compound & symmetry & method & mean atomic volume [Å³ per atom] \\
\hline
La2 Sr1 Te4 & No. 122 & r2SCAN & 33.7 \\
C1 K1 N1 Te1 & No. 57 & PBEsol & 24.9 \\
Cd4 Co1 Mo12 O48 Zn7 & No. 1 & r2SCAN+U & 11.4 \\
Ca1 Ge1 Se2 & No. 6 & SCAN+rVV10 & 25.0 \\